DFT results

- Ac2PuN4 (#139): r2SCAN Im ε_inter at ħω = 0.5 eV 6.8, Im ε_inter at ħω = 0.75 eV 3.1, Im ε_inter at ħω = 1 eV 4.1, Im ε_inter at ħω = 1.25 eV 2.5, Im ε_inter at ħω = 1.5 eV 2.3, Im ε_inter at ħω = 2 eV 2.6
- Mg2La2Li2Si3Ge (#5): r2SCAN+SOC volume 20.9 A^3/atom
- NiPtTaO6 (#102): HSE06 max. abs. magnetic moment per Ni atom (within atomic spheres) 1.77 μB, max. abs. magnetic moment per Pt atom (within atomic spheres) 0.31 μB, max. abs. magnetic moment per O atom (within atomic spheres) 0.15 μB
- Cu2ZnGeTe4 (I-4), Br substituting for Te, 1 in 16: PET-MAD-S 1.6 (machine-learned potential) substitution energy E_sub -0.03 eV
- P213 RuSi(110) on Imma Ca3GeO(121): r2SCAN+rVV10 work of separation W_sep 2.10 J m-2, shortest interatomic distance across the interface 2.54 Å, interface dipole 3.11 eV
- Ag4Au2TaNbS8 (#115), under biaxial strain of -1% in the (001) plane: HSE06 unit-cell edge length a 8.627 Å, lattice parameter c 5.930 Å, D_calc 5.101 g cm⁻³, mean nearest-neighbour (NN) spacing 2.404 Å, shortest S–neighbor distance in the first coordination shell 2.325 Å, first-shell S bond distance (max.) 2.557 Å
- tetrahydroxydiboron (#14): PBE (remark: it relaxed far from the starting structure) calculated min. direct gap 4.80 eV
- ZnAl4As4Se (#160), hole-type charge carriers: r2SCAN + SOC thermoelectric power at room temperature and a carrier density of 1e+18 cm⁻³ 435 μV/K, thermoelectric power at room temperature and a carrier density of 1e+19 cm⁻³ 243 μV/K, thermoelectric power at room temperature and a carrier density of 1e+20 cm⁻³ 98 μV/K, thermoelectric power at room temperature and a carrier density of 1e+21 cm⁻³ 40 μV/K
- RbTl5Br6 (#12): r2SCAN+rVV10 formation energy relative to the convex hull 30 meV/atom, atomization energy per atom 2.89 eV/atom, D_calc 6.00 g cm⁻³, formation energy per atom including spin-orbit coupling -1.025 eV/atom
- CdS0.75Se0.25/CdS0.9375Te0.0625 on CdS0.75Se0.25(110): HSE06 + SOC barrier height for electrons going from CdS0.75Se0.25 to CdS0.9375Te0.0625 0.021 eV, barrier height for holes going from CdS0.75Se0.25 to CdS0.9375Te0.0625 -0.106 eV, calculated energy gap of CdS0.75Se0.25 1.860 eV, calculated energy gap of CdS0.9375Te0.0625 1.775 eV
- CeBiOS2 (#129): r2SCAN+rVV10 unsigned quadrupole coupling constant (QCC) of O 0.284 MHz, maximum oxygen nuclear quadrupole resonance (NQR) frequency 0.083 MHz
- magnesium antimonide(112) surface (#142): r2SCAN specific surface energy 0.42 J m-2